Computed values

1. EuVNiAs2 in I-4m2: DFT-HSE06 (remark: another spin order may be lower) total magnetic moment per formula unit 8.29 μB
2. Sn3Se4 in R-3m, #166: HSE06+D3 total magnetic moment per formula unit 0.00 μB
3. PrCuO3 in Pnma, #62: r²SCAN+U (remark: 4f moments left out) total magnetic moment per formula unit 0.00 μB
4. MgPdH in P4/mmm: DFT-r2SCAN total magnetic moment per formula unit 0.00 μB
5. V14WMo in Cmmm, #65: DFT-r2SCAN total magnetic moment per formula unit 0.00 μB
6. VSbO4Se in P2: r²SCAN+U+rVV10 (remark: the magnetic order is undecided) total magnetic moment per formula unit 1.20 μB
7. Sr2MnRu3Ge4 in C2, #5: DFT-PBE total magnetic moment per formula unit 0.00 μB
8. CrMo3FeCoB4 in Pm: DFT-PBEsol (remark: another spin order may be lower) total magnetic moment per formula unit 2.10 μB
9. Ru6CoAg in Pm-3, #200: GAM (remark: doubtful; another spin order may be lower) total magnetic moment per formula unit 5.14 μB
10. Ca2GdIn9 in I4/mmm: DFT-PBEsol (remark: another spin order may be lower) total magnetic moment per formula unit 7.05 μB
11. Tl3OI in Pm-3m, #221: r²SCAN+rVV10 total magnetic moment per formula unit 0.00 μB
12. Ni7Ag in Fm-3m: optB88-vdW (remark: another spin order may be lower) total magnetic moment per formula unit 3.83 μB
13. BaMn2Ru4O11 in P6_3mc, #186: DFT-r2SCAN total magnetic moment per formula unit 2.00 μB
14. AgCuZnSiTe4 in I-4, #82: DFT-HSE06 total magnetic moment per formula unit 0.00 μB
15. Ca2NiCuAs2 in P-6m2: BEEF-vdW total magnetic moment per formula unit 0.00 μB
16. IrSi3P3 in Cm, #8: r²SCAN+rVV10 total magnetic moment per formula unit 0.00 μB
17. Ta2OsIrSb2 in I-42d: DFT-PBE total magnetic moment per formula unit 0.00 μB
18. Zr3Se5 in R-3m, #166: r²SCAN+rVV10 total magnetic moment per formula unit 0.00 μB
19. Ag6Zn7 in R-3m: DFT-r2SCAN total magnetic moment per formula unit 0.00 μB
20. SnIF in Pnma, #62: r²SCAN+rVV10 total magnetic moment per formula unit 0.00 μB
21. MnCoSn in P63/mmc: DFT-PBEsol total magnetic moment per formula unit 3.43 μB
22. MnRhZrO5 in P-1, #2: r²SCAN+U total magnetic moment per formula unit 2.0 μB
23. Sm8HfPd7Sb16 in I-4m2, #119: DFT-r2SCAN (remark: 4f moments left out) total magnetic moment per formula unit 0.00 μB
24. FeP2O6 in C2/c, #15: r²SCAN+U total magnetic moment per formula unit 0.00 μB
25. CuGaCr2Se6 in R3: DFT-r2SCAN (remark: another spin order may be lower) total magnetic moment per formula unit 4.40 μB
26. LiWO2 in F-43m, #216: DFT-r2SCAN total magnetic moment per formula unit 0.00 μB
27. La3TcO7 in Cmcm: DFT-r2SCAN total magnetic moment per formula unit 0.00 μB
28. W3GaAl3Ge2 in C2: DFT-r2SCAN total magnetic moment per formula unit 0.00 μB
29. CaAl2Te4 in I-4, #82: DFT-r2SCAN total magnetic moment per formula unit 0.00 μB
30. Ba3NF3 in P2_1/m, #11: r²SCANh total magnetic moment per formula unit 0.00 μB
31. Pt2Ni in I4_1/amd, #141: vdW-DF-C09 total magnetic moment per formula unit 1.24 μB
32. LuBi in P63/mmc: r²SCAN+rVV10 total magnetic moment per formula unit 0.00 μB